Simulation summary

r²SCAN+U predicts that Li2CeCoF8 (space group Cmmm) has a total spin moment of 3.0 μB/formula unit. r²SCAN predicts that F6 Hg1 Mg2 (space group Pmn2_1, #31) has a total spin moment of 0.00 μB/formula unit. r²SCAN+rVV10 gives Sr5Ge2Bi2 (space group Cmce) a total spin moment of 0.00 μB/formula unit. rVV10 gives Heusler Ni2VSn (remark: in its own antiferromagnetic order) a total spin moment of 0.00 μB/formula unit.